Within r2SCAN+U+rVV10, Na6VBr8 (Fm-3m) is found to have an energy above the hull (EAH) of 8 meV per atom and a density of 3.44 g/cm^3.
Cs2K2PuO6 (No. 12) was studied in r²SCAN, where its energy above the hull (EAH) equals 105 meV per atom, its cohesive energy E_c equals 4.10 eV/atom, its density equals 4.72 g/cm^3 and its ΔH_f (incl. SOC) equals -2.052 eV/atom.